First-principles data

Formula	Space group	Method	ΔE_f [eV/atom]
NaTl2In3Br6 (sodium thallium indium bromide)	C2/m	r2SCAN+rVV10	-0.94
C9H3FMn2O6	C2/c	r2SCAN+rVV10	-0.91
MnCu3 intermetallic	I4/mmm	r2SCAN	-0.02
ClCs2I3Sn	Immm	r2SCAN+rVV10	-1.41
Au2S2SeSi	Imm2	PBEsol	-0.13
Fr3Se3Si	C2/m	r2SCAN+rVV10	-1.20
ThCu4Au intermetallic	F-43m	r2SCAN	-0.30
SbSe3Ta3	P63/m	r2SCAN+rVV10	-0.60